TiSn₇O₁₆ in Immm, #71, Au dopant on a Sn site; r2SCAN, against HSE06's band edges; donor ionisation energy (EC − ED) 1.52 eV; acceptor ionisation energy (EA − EV) 2.36 eV; ionisation energy of the defect's deepest level with respect to the closer band edge 1.52 eV